Calculated properties

According to DFT (r2SCAN), Ca2SrO3 [P-3m1] has a hole Fröhlich coupling constant of 3.9 and a Fröhlich coupling constant α_e of 2.4.